First-principles data

We ran PET-OMat-S (machine-learned potential) on ordered Hg$_{0.8}$Cd$_{0.2}$Se$_{0.4}$Te$_{0.6}$ (Imm2) (+1% biaxial strain in the (010) plane) (remark: without LO-TO splitting) and found that its top optical phonon is 150 cm⁻¹. When BaMgMnTe$_{3}$ (Cmcm) is calculated with r2SCAN+rVV10 (remark: without LO-TO splitting), the top optical phonon is 234 cm⁻¹.